| crystal | symmetry | method | result |
|---|---|---|---|
| CsEu(CO3)2 | C2/c, No. 15 | DFT-r2SCAN | 2p-projected electron count per C site in the occupied bands 1.4; carbon 2p band centre (filled states only, valence band top at zero) -6.12 eV; 2p-projected electron count per O site in the occupied bands 4.7; oxygen 2p band centre (filled states only, valence band top at zero) -3.23 eV |
| LaYSi | P4/nmm | DFT-r2SCAN | 3p-projected electron count per Si site in the occupied bands 3.1; occupied Si 3p band centre relative to EF -2.02 eV |
| MgAgZn4 | F-43m, No. 216 | DFT-r2SCAN | 4d-projected electron count per Ag site in the occupied bands 9.9; occupied Ag 4d band centre relative to EF -5.38 eV; 3d-projected electron count per Zn site in the occupied bands 10; occupied Zn 3d band centre relative to EF -8.20 eV |
| TcHBrCl6 | P1, No. 1 | r2SCAN+rVV10 | 3p-projected electron count per Cl site in the occupied bands 5.3; chlorine 3p band centre (filled states only, valence band top at zero) -2.66 eV |
| Sc3HfZr2N6 | C2/m | DFT-r2SCAN | 2p-projected electron count per N site in the occupied bands 4.2; occupied N 2p band centre relative to EF -4.82 eV |
| pyroxene-type BiGaO3 | - | DFT-r2SCAN | 4p-projected electron count per Ga site in the occupied bands 0.8; gallium 4p band centre (filled states only, valence band top at zero) -3.84 eV; 2p-projected electron count per O site in the occupied bands 5.0; oxygen 2p band centre (filled states only, valence band top at zero) -2.70 eV |
| Mg2Nb2Ir3 | R-3m | DFT-r2SCAN | 4d-projected electron count per Nb site in the occupied bands 4.2; occupied Nb 4d band centre relative to EF -3.43 eV; 5d-projected electron count per Ir site in the occupied bands 8.0; occupied Ir 5d band centre relative to EF -3.42 eV |
| SrBiNbO6 | P-31c, No. 163 | DFT-r2SCAN | 6s-projected electron count per Bi site in the occupied bands 1.0; bismuth 6s band centre (filled states only, valence band top at zero) -8.14 eV; 6p-projected electron count per Bi site in the occupied bands 1.0; bismuth 6p band centre (filled states only, valence band top at zero) -3.65 eV; 4d-projected electron count per Nb site in the occupied bands 2.5; niobium 4d band centre (filled states only, valence band top at zero) -3.01 eV |
| K2LaBr5 | Pnma, No. 62 | r2SCAN+rVV10 | 3p-projected electron count per K site in the occupied bands 6.0; potassium 3p band centre (filled states only, valence band top at zero) -11.72 eV; 5d-projected electron count per La site in the occupied bands 1.6; 4f-projected electron count per La site in the occupied bands 0.2; lanthanum 4f band centre (filled states only, valence band top at zero) -0.87 eV; 4p-projected electron count per Br site in the occupied bands 5.5 |
| Sc3Mg3Pd2Au | P-62m, No. 189 | DFT-r2SCAN | 3d-projected electron count per Sc site in the occupied bands 1.8; occupied Sc 3d band centre relative to EF -1.77 eV; 4d-projected electron count per Pd site in the occupied bands 9.4; occupied Pd 4d band centre relative to EF -3.53 eV; 5d-projected electron count per Au site in the occupied bands 9.7; occupied Au 5d band centre relative to EF -5.59 eV |
| GdNiCuSi2 | I-4m2, No. 119 | DFT-r2SCAN | 3d-projected electron count per Cu site in the occupied bands 9.7; occupied Cu 3d band centre relative to EF -3.91 eV; 3p-projected electron count per Si site in the occupied bands 3.1; occupied Si 3p band centre relative to EF -3.54 eV |
| Pb2MgBr6 | C2/m, No. 12 | r2SCAN+rVV10 | 6s-projected electron count per Pb site in the occupied bands 2.0; lead 6s band centre (filled states only, valence band top at zero) -6.40 eV; 6p-projected electron count per Pb site in the occupied bands 1.4; 4p-projected electron count per Br site in the occupied bands 5.5; bromine 4p band centre (filled states only, valence band top at zero) -1.60 eV |
| TiVCr | I4mm, No. 107 | DFT-r2SCAN | 3d-projected electron count per Ti site in the occupied bands 2.9; occupied Ti 3d band centre relative to EF -1.47 eV; 3d-projected electron count per V site in the occupied bands 3.9; occupied V 3d band centre relative to EF -1.44 eV; 3d-projected electron count per Cr site in the occupied bands 5.2; occupied Cr 3d band centre relative to EF -1.74 eV |
| LiMnHP2O7 | P-1 | r2SCAN+U | 3d-projected electron count per Mn site in the occupied bands 5.2; manganese 3d band centre (filled states only, valence band top at zero) -2.00 eV; 1s-projected electron count per H site in the occupied bands 0.4; hydrogen 1s band centre (filled states only, valence band top at zero) -9.08 eV; 3p-projected electron count per P site in the occupied bands 1.1; phosphorus 3p band centre (filled states only, valence band top at zero) -6.77 eV |
| Ac3Cu2AlO9 | P-3m1, No. 164 | DFT-r2SCAN | 5f-projected electron count per Ac site in the occupied bands 0.4; actinium 5f band centre (filled states only, valence band top at zero) -2.39 eV; 2p-projected electron count per O site in the occupied bands 4.9; oxygen 2p band centre (filled states only, valence band top at zero) -2.27 eV |
| Li2CaUTe4 | P2/m | r2SCAN+rVV10 | 6d-projected electron count per U site in the occupied bands 2.5; 5f-projected electron count per U site in the occupied bands 2.9; occupied U 5f band centre relative to EF -1.11 eV; 5s-projected electron count per Te site in the occupied bands 1.7; occupied Te 5s band centre relative to EF -10.79 eV; 5p-projected electron count per Te site in the occupied bands 4.8 |